First-principles data

Calculations on hexagonal ScAu2Ga [P63/mmc, hexagonal] with DFT (r2SCAN) yield an ε_1 at 633 nm of 1.5 and a dielectric loss factor ε″ at 633 nm wavelength of 13. When LiTaO3 (R3c) is measured, the electronic permittivity is 4.75 (single crystal, at 500 nm, along c, square of index near 500 nm, not long-wavelength limit). Calculations on ferroelectric LiTaO3 with HSE06, on the structure from r2SCAN yield an electronic contribution to the relative permittivity at the HSE06 level of 4.33. With GW (G₀W₀@r2SCAN), we obtain for pyrite-type GeN2 [Pa-3] a calculated lowest direct bandgap of 4.655 eV and a median photon energy hν for optical transitions of 10.18 eV. With mBEEF, we obtain for rhombohedral PdNi2Si4 [R-3m, rhombohedral] a density of states within about 0.2 eV of the Fermi energy of 0.262 states/eV per atom. Calculations on F on O's site in Hf2ON2 [I4/mmm] with DD-RSH-CAM yield a trap level E_t − E_v (+1/0) of 3.82 eV and a trap depth E_c − E_t (+1/0) of 0.04 eV. With DFT (r2SCAN), we obtain for orthorhombic Fe6CoRh [Cmmm, orthorhombic] a wavelength of the dip in R(λ) of 420 nm and a R_min at the reflectivity dip of 52 %. Calculations on rhombohedral RbNdTe2 [R-3m, rhombohedral] with hybrid DFT (HSE06) yield an ε_∞ of 5.74, a refractive index (RI) of 2.39, an optical birefringence of 0.358, a below-gap reflectance of 0.169 and an α_el of 22.7 Å³ per formula unit. With HSE06 with spin–orbit coupling, we obtain for orthorhombic BaCu2P4 [Fddd, orthorhombic] a Seebeck coefficient at zero doping and T = 300 K of -1 μV K⁻¹, a Seebeck coefficient at zero doping and T = 600 K of -2 μV K⁻¹ and a Seebeck coefficient at zero doping and T = 900 K of -3 μV K⁻¹.